{"formula": "CdIn2GeSbAs3", "sg": "No. 8", "case": "uniaxially strained by +0.75% along [010]", "xc": "SevenNet-l3i5 (machine-learned potential)", "minimum optical phonon frequency ω_min at the Γ point (imaginary modes negative) [1/cm]": 47.09}
{"formula": "GeTe2", "sg": "Pa-3", "case": "on the lattice of PbTe2", "xc": "DFT-PBEsol", "isotropic aggregate VP [km/s]": 2.342, "transverse acoustic velocity vT in polycrystalline form [km/s]": 1.471, "Debye temperature ΘD from the average sound velocity [K]": 144.7}
{"formula": "YZn2Al", "sg": "No. 63", "xc": "DFT-r2SCAN", "elastic stiffness C11 [GPa]": 91.0, "elastic stiffness C12 [GPa]": 71.0, "elastic stiffness C13 [GPa]": 50.3, "elastic stiffness C22 [GPa]": 125, "elastic stiffness C23 [GPa]": 55.4, "elastic stiffness C33 [GPa]": 136}
{"formula": "ordered Mg0.25Hg0.75Te", "sg": "No. 31", "xc": "r²SCAN+rVV10 and r²SCAN", "elastic stiffness C44 [GPa]": 10.5, "elastic stiffness C55 [GPa]": 10.5, "elastic stiffness C66 [GPa]": 11.2}
{"formula": "ZrRhP", "sg": "No. 62", "xc": "DFT-HSE06", "calculated energy band gap [eV]": 0.0}
{"formula": "NiIr3", "sg": "No. 47", "xc": "DFT-r2SCAN", "volume per atom [Å^3/atom]": 13}
{"formula": "Sr2Rh4Sn3As", "sg": "No. 115", "xc": "DFT-r2SCAN", "volume per atom [Å^3/atom]": 21}
{"formula": "lithium fluoride", "sg": "No. 225", "lab value": "band gap = 13.6 eV (direct)", "xc": "DFT-r2SCAN", "calculated energy band gap [eV]": 10.6}
{"formula": "VS2I2", "sg": "No. 2", "xc": "r²SCAN+D4", "bulk modulus B0 [GPa]": 18}
{"formula": "BiSbI6", "sg": "No. 5", "xc": "r²SCAN+rVV10 shifted to the HSE06 gap", "calculated excess of the optical onset over the energy gap [eV]": 0.04, "absorption threshold for vertical transitions at α = 10 μm⁻¹ [eV]": 2.87, "optical absorption coefficient for vertical transitions at a wavelength of 589 nm [per μm]": 0.00, "photovoltaic efficiency limit of a 0.5 μm film from direct optical transitions [%]": 9.5}
{"formula": "Tl2Ge3Cl8", "sg": "No. 12", "xc": "r²SCAN+rVV10", "volume per atom [Å^3/atom]": 29}
{"formula": "Sc15Sb17S48", "sg": "No. 1", "xc": "DFT-r2SCAN", "E_f [eV per atom]": -1.1}
{"formula": "Pt3CuAl", "sg": "No. 63", "xc": "DFT-r2SCAN", "E_f [eV per atom]": -0.6}
{"formula": "La8Ir24Al15Si", "sg": "Cmm2", "xc": "DFT-PBEsol", "E_f [eV per atom]": -0.8}
{"formula": "CoZn3", "sg": "No. 194", "xc": "DFT-r2SCAN", "crystal density [g/cm^3]": 8.26, "energy above the convex hull of competing phases [meV/atom]": 57, "atomisation energy per atom [eV per atom]": 2.28, "density of states at the Fermi level [per eV per atom]": 0.38}
{"formula": "ScPSe3", "sg": "No. 148", "xc": "r²SCAN+rVV10", "P–P nearest-neighbor distance [Å]": 2.26, "distance between the nearest phosphorus and selenium atoms [Å]": 2.29, "distance between the nearest scandium and selenium atoms [Å]": 2.71}
{"formula": "Al5C3N", "sg": "No. 194", "xc": "DFT-HSE06", "κL along a at 300 K (HSE06, BTE) [W/m-K]": 17.89, "lattice contribution to the thermal conductivity along b at 300 K (Boltzmann transport, HSE06 hybrid functional) [W/m-K]": 17.89, "HSE06 κph(300 K) along the crystallographic c axis from the Peierls–Boltzmann equation [W/m-K]": 16.28, "HSE06 BTE mean free path Λ50 at 50% thermal conductivity accumulation at 300 K [nm]": 32.8, "mean lattice contribution to the thermal conductivity at 300 K with all elements monoisotopic (Boltzmann equation, HSE06) [W/m-K]": 17.41, "relative contribution of four-phonon processes to the scattering of heat-carrying modes at 300 K, from the Boltzmann transport equation with HSE06 [%]": 4.4}
{"formula": "BaGe7P12", "sg": "No. 148", "xc": "DFT-r2SCAN", "shear elastic modulus [GPa]": 37.7, "elastic modulus (E) [GPa]": 90.4, "Poisson coefficient": 0.20, "crystal density [g/cm^3]": 3.87, "K [GPa]": 49.9, "universal anisotropy index (5G_V/GR + KV/KR − 6)": 0.30}
{"formula": "SrYAgSe3", "sg": "No. 62", "xc": "r²SCAN+rVV10 shifted to the HSE06 gap", "calculated excess of the optical onset over the energy gap [eV]": 0.33, "absorption threshold for vertical transitions at α = 10 μm⁻¹ [eV]": 3.42, "optical absorption coefficient for vertical transitions at a wavelength of 589 nm [per μm]": 0.00, "photovoltaic efficiency limit of a 0.5 μm film from direct optical transitions [%]": 9.7}
{"formula": "C6H9BrN4O", "sg": "No. 2", "xc": "r²SCAN+rVV10", "electron effective mass at 3° from the b axis [m_e]": 1.6, "effective electron mass at 10° to the a direction [m_e]": 2.7}
{"formula": "Zn4Si2O7(OH)2", "sg": "No. 8", "xc": "r²SCAN shifted to the HSE06 gap", "static index of refraction (electronic only)": 1.57, "high-frequency relative permittivity": 2.46, "index of refraction at 589 nm": 1.58, "long-wavelength Δn": 0.007, "birefringence at 589 nm": 0.008, "Abbe number (νd)": 55}
{"formula": "Fr2EuBr4", "sg": "No. 139", "xc": "r²SCAN+rVV10", "magnetization [T]": 0.26}
{"formula": "CaNi4As3", "sg": "No. 123", "xc": "DFT-r2SCAN", "bulk modulus B0 [GPa]": 112}
{"formula": "SnGeF6", "sg": "C2/c", "xc": "DFT-r2SCAN", "volume per atom [Å^3/atom]": 14}
{"formula": "barium aluminum borate difluoride", "sg": "No. 176", "case": "n-type carriers", "xc": "HSE06+SOC", "Seebeck coefficient at 300 K and a carrier concentration of 1e+18 cm⁻³ [uV/K]": -392, "Seebeck coefficient at 300 K and a carrier concentration of 1e+19 cm⁻³ [uV/K]": -202, "Seebeck coefficient at 300 K and a carrier concentration of 1e+20 cm⁻³ [uV/K]": -59}
{"formula": "Zr5AlSb3", "sg": "P63/mcm", "case": "Sn substituting for Al, 1 in 4", "xc": "MACE-MPA-0 (machine-learned potential)", "substitution energy E_sub [eV]": 0.2}
{"formula": "Ir5Pd", "sg": "No. 65", "xc": "DFT-r2SCAN", "ωp [eV]": 7.08, "r.m.s. Fermi speed [×10⁵ m/s]": 5.17, "product of electrical resistivity ρ and carrier mean free path λ [×10⁻¹⁶ Ω m²]": 5.50, "lowest free-carrier plasma energy [eV]": 6.04, "plasma frequency along the direction where it is highest [eV]": 7.76, "product of resistivity and electron mean free path along the most favourable axis [×10⁻¹⁶ Ω m²]": 4.73}
{"formula": "P42/nmc ZrO2(100)/Ia-3 Dy2O3(110) heterojunction", "xc": "r²SCAN+rVV10 with HSE06 band edges", "remark": "4f levels left out", "valence band discontinuity ΔEv (positive if higher in ZrO2) [eV]": 0.06, "conduction band discontinuity ΔEc (positive if higher in ZrO2) [eV]": 0.26}
{"formula": "a-SiO0.44N1.04/GaN heterojunction", "xc": "r²SCAN with hybrid band edges", "remark": "a learned potential made the glass", "valence band discontinuity (hole barrier) [eV]": 0.0750}
{"formula": "AgIn3P2Se2", "sg": "No. 115", "case": "F_Se center, at the defect's most favorable μ limit", "xc": "r²SCAN+rVV10 with HSE06 band edges", "remark": "further charges may be stable", "defect formation energy with EF halfway between the VBM and CBM [eV]": 1.09}
{"formula": "Y2Au in contact with Ge(001)", "xc": "DFT-r2SCAN", "areal energy density of the interface [J/m^2]": -1.36}
{"formula": "Ti3SnO8", "sg": "No. 3", "case": "n-type carriers", "xc": "r²SCAN+SOC", "Seebeck coefficient at 300 K and a carrier concentration of 1e+18 cm⁻³ [uV/K]": -578, "Seebeck coefficient at 300 K and a carrier concentration of 1e+19 cm⁻³ [uV/K]": -381, "Seebeck coefficient at 300 K and a carrier concentration of 1e+20 cm⁻³ [uV/K]": -192, "Seebeck coefficient at 300 K and a carrier concentration of 1e+21 cm⁻³ [uV/K]": -63}